Calculated properties

- zirconium diphosphate (ZrP2O7) (space group Pnnm, No. 58), point defect S_O, Wyck. 8h, x/a = 0.2, y/b = 0.93, z/c = 0.27, allowed chemical potentials that minimize the defect's E_f: r2SCAN with HSE06 band edges (remark: further charges may be stable; The perfect crystal gains by a distortion that a defect or a carrier set off in another calculation, so it is probably unstable at 0 K, and these numbers are for the undistorted form) formation energy at the VBM for charge state +2 -1.78 eV, formation energy at the VBM for charge state +1 -1.25 eV, formation energy at the VBM for charge state 0 0.23 eV
- Zn3Te2Se (space group Cc), F on Se's site, in the growth that favours it most: r2SCAN+rVV10 with HSE06 band edges formation energy at the VBM for charge state +1 0.64 eV, formation energy at the VBM for charge state 0 2.38 eV, formation energy at the VBM for charge state -1 3.35 eV
- RbDyO2 (space group R-3m, No. 166), point defect O_i, optimal growth conditions for forming the defect: r2SCAN with HSE06 band edges (remark: further charges may be stable) formation energy at the VBM for charge state +2 1.52 eV, formation energy at the VBM for charge state +1 1.21 eV, formation energy at the VBM for charge state 0 2.11 eV, formation energy at the VBM for charge state -1 5.31 eV, formation energy at the VBM for charge state -2 8.46 eV
- ordered Ge0.75Si0.25O2 (space group P3221, No. 154), point defect H_i, optimal growth conditions for forming the defect: r2SCAN with HSE06 band edges formation energy at the VBM for charge state +1 -2.47 eV, formation energy at the VBM for charge state -1 7.02 eV
- CuAlGeS4 (space group I-4, No. 82), point defect Ga_Ge, optimal growth conditions for forming the defect: r2SCAN with HSE06 band edges (remark: further charges may be stable) formation energy at the VBM for charge state 0 0.87 eV, formation energy at the VBM for charge state -1 1.53 eV
- BaGa2Se4 (space group Cccm, No. 66), point defect H_i, optimal growth conditions for forming the defect: r2SCAN+rVV10 with HSE06 band edges formation energy at the VBM for charge state +1 0.42 eV, formation energy at the VBM for charge state -1 4.25 eV
- Sc6TeO12 (space group R-3, No. 148), point defect C_O, 18f site at (0.03, 0.19, 0.88), most favorable growth conditions for the defect: r2SCAN with HSE06 band edges formation energy at the VBM for charge state +4 -3.37 eV, formation energy at the VBM for charge state +1 3.38 eV, formation energy at the VBM for charge state -1 9.84 eV, formation energy at the VBM for charge state -2 13.39 eV
- ordered PbZr0.5Ti0.5O3 (space group R3m, No. 160), point defect As_O, 9b site (0.18, 0.82, 0.8), under growth conditions most favorable to the defect: r2SCAN with HSE06 band edges (remark: further charges may be stable) formation energy at the VBM for charge state +3 -1.83 eV, formation energy at the VBM for charge state +1 2.77 eV, formation energy at the VBM for charge state 0 4.99 eV, formation energy at the VBM for charge state -1 6.74 eV
- lanthanum fluoroselenide (LaSeF) (space group P63/mmc, No. 194), point defect Ni_La, optimal growth conditions for forming the defect: r2SCAN with HSE06 band edges formation energy at the VBM for charge state +1 4.16 eV, formation energy at the VBM for charge state 0 3.90 eV, formation energy at the VBM for charge state -1 4.21 eV, formation energy at the VBM for charge state -2 6.23 eV, formation energy at the VBM for charge state -3 9.03 eV
- ordered CuInSe1.5S0.5 (space group C2, No. 5), point defect F_Se, at (0, 0.77, 0) on Wyckoff site 2a, growth optimized to form this defect: r2SCAN with HSE06 band edges formation energy at the VBM for charge state +1 0.50 eV, formation energy at the VBM for charge state 0 1.37 eV, formation energy at the VBM for charge state -1 2.46 eV
- Rb3Tl2I5 (space group C2/m, No. 12), point defect Sr_Rb, 4i site, fractional coordinates 0.2, 0, 0.8, growth regime where this defect forms most readily: r2SCAN+rVV10 with HSE06 band edges (remark: further charges may be stable) formation energy at the VBM for charge state +1 -1.96 eV, formation energy at the VBM for charge state 0 1.15 eV
- ordered Cd0.5Zn0.5O (space group Pna21, No. 33), point defect Pr_Cd, optimal growth conditions for forming the defect: r2SCAN with HSE06 band edges (remark: further charges may be stable) formation energy at the VBM for charge state +1 -1.76 eV
- SrTeSe2 (space group Pm, No. 6), point defect S_Se, Wyckoff position 2c at (0.51, 0.25, 0.14), growth conditions giving the defect its lowest formation energy: r2SCAN+rVV10 with HSE06 band edges formation energy at the VBM for charge state 0 0.13 eV
- chalcopyrite AgGaSe2 (space group I-42d), interstitial Ga, in the growth that favours it most: r2SCAN with HSE06 band edges (remark: further charges may be stable) formation energy at the VBM for charge state +2 1.15 eV, formation energy at the VBM for charge state +1 1.52 eV, formation energy at the VBM for charge state 0 2.91 eV
- Ag7TaS6 (space group Pc), Ag vacancy, site 2a at 0.62 0.21 0.8, in the growth that favours it most: r2SCAN with HSE06 band edges formation energy at the VBM for charge state 0 1.02 eV, formation energy at the VBM for charge state -1 1.09 eV
- strontium yttrate (SrY2O4) (space group Fd-3m, No. 227), point defect H_i, optimal growth conditions for forming the defect: r2SCAN with HSE06 band edges formation energy at the VBM for charge state +1 -1.56 eV, formation energy at the VBM for charge state -1 5.78 eV
- Zn3GaAlSe6 (space group R3, No. 146), point defect H_i, optimal growth conditions for forming the defect: r2SCAN with HSE06 band edges formation energy at the VBM for charge state +1 0.38 eV, formation energy at the VBM for charge state -1 3.57 eV, formation energy at the VBM for charge state -2 6.86 eV, formation energy at the VBM for charge state -3 9.66 eV
- GaAlTe3 (space group Cc), Si on Al's site, in the growth that favours it most: r2SCAN+rVV10 with HSE06 band edges formation energy at the VBM for charge state +1 0.10 eV, formation energy at the VBM for charge state 0 1.23 eV, formation energy at the VBM for charge state -1 2.14 eV
- wurtzite BeSe (space group P63mc), interstitial Cu, in the growth that favours it most: r2SCAN with HSE06 band edges formation energy at the VBM for charge state +1 0.75 eV, formation energy at the VBM for charge state 0 3.78 eV, formation energy at the VBM for charge state -1 7.01 eV
- wurtzite cadmium(II) telluride (space group P63mc, No. 186), point defect Cd_Te, optimal growth conditions for forming the defect: r2SCAN+rVV10 with HSE06 band edges formation energy at the VBM for charge state +2 0.47 eV, formation energy at the VBM for charge state +1 1.32 eV, formation energy at the VBM for charge state 0 2.19 eV, formation energy at the VBM for charge state -1 3.64 eV, formation energy at the VBM for charge state -2 5.57 eV
- K2Te (space group Fm-3m), Na on K's site, in the growth that favours it most: r2SCAN+rVV10 with HSE06 band edges formation energy at the VBM for charge state 0 0.29 eV
- DyMoO4Cl (space group C2/m, No. 12), point defect Mo_Dy, optimal growth conditions for forming the defect: r2SCAN with HSE06 band edges formation energy at the VBM for charge state -3 13.81 eV
- silver hexaselenohypodiphosphate (Ag2PSe3) (space group P212121, No. 19), point defect O_Se, at (0.24, 0.2, 0.79) on Wyckoff site 4a, growth optimized to form this defect: r2SCAN with HSE06 band edges formation energy at the VBM for charge state 0 0.80 eV, formation energy at the VBM for charge state -1 2.36 eV, formation energy at the VBM for charge state -2 3.59 eV
- Ga2SbP (space group I-42d), Ga vacancy, in the growth that favours it most: r2SCAN with HSE06 band edges formation energy at the VBM for charge state +1 2.42 eV, formation energy at the VBM for charge state 0 3.11 eV, formation energy at the VBM for charge state -1 3.22 eV, formation energy at the VBM for charge state -2 3.82 eV, formation energy at the VBM for charge state -3 4.57 eV